* Zr4BN3 in Pm-3m: r2SCAN spread of the superconducting gap over the Fermi surface in r2SCAN, with any correction for spin-orbit coupling 59 %, London penetration depth without defects in r2SCAN, with any correction for spin-orbit coupling 46 nm, coherence length without defects in r2SCAN, with any correction for spin-orbit coupling 120 nm, product of λ and the phonons' mean square energy in r2SCAN, with any correction for spin-orbit coupling 1058 meV², logarithmic mean energy of the phonons that couple in r2SCAN, with any correction for spin-orbit coupling 31.6 meV, thermodynamic critical field at 0 K 46 mT